DFT results

NdB4 (P4/mbm) by r2SCAN+D4 => unit-cell volume (Z = 4) 214.0 Å³
YNiAl (P-62m, #189) by SevenNet-l3i5 (machine-learned potential) => unit-cell volume (Z = 3) 164.2 Å³, volume per atom 18.24 Å³
Ta2Ru2PtCo3 (C2/m) by OFR2 => volume of the unit cell 212.6 Å³, number of formula units Z 2
LaCoSn (P4/nmm) by MACE-MPA-0 (machine-learned potential) => cell volume V 144.6 Å³, number of formula units Z 2